Calculated properties

* La4PdO7 in C2/m, +1% uniaxial deformation along [001], cell otherwise fixed: hybrid DFT (HSE06) theoretical minimum direct energy gap 2.581 eV, strain energy Es 0.686 meV per atom, uniaxial stress (tension positive) 1.735 GPa
* TbPdGa2 in Cmcm: DFT (r2SCAN) elastic tensor component C11 187 GPa, elastic tensor component C12 69.4 GPa, elastic tensor component C13 94.8 GPa, elastic tensor component C22 182 GPa, elastic tensor component C23 61.9 GPa, elastic tensor component C33 153 GPa
* Ag2BiSnSe4 in R3m: DFT (r2SCAN) reflectance at 450 nm 55 %, reflectance at 550 nm 52 %, reflectance at 633 nm 53 %, reflectance at 650 nm 53 %
* NaBa3Ru2O9 in P63/mmc: DFT (r2SCAN) Néel transition temperature 140 K, magnetic ordering temperature in the mean-field approximation 225 K, energy span of the magnon dispersion 74 meV, spin-wave velocity along the fastest direction 15 km s⁻¹, velocity of the slowest spin waves 8.9 km s⁻¹
* Cu3AgAu4 in Pmma: DFT (r2SCAN) principal EFG component Vzz at the Ag site -2.27 ×10²¹ V/m², electric field gradient asymmetry η at the silver nucleus 0.34
* perovskite NdScO3(001) deposited on cubic Ge(110), lattice match 2: r2SCAN+rVV10 with HSE06 band edges (remark: 4f levels left out) valence band offset ΔEv (positive if lower in Ge) -3.69 eV, conduction band offset ΔEc (positive if lower in Ge) 1.76 eV
* KRbH2I4 in I422: DFT-PBEsol V/N 35.2 Å³ per atom
* monolayer BiOBr on Fe(110): r2SCAN+rVV10 with HSE06 band edges (remark: this method failed a lab check: a barrier's change between two contacts, against spectra) hole Schottky barrier 3.64 eV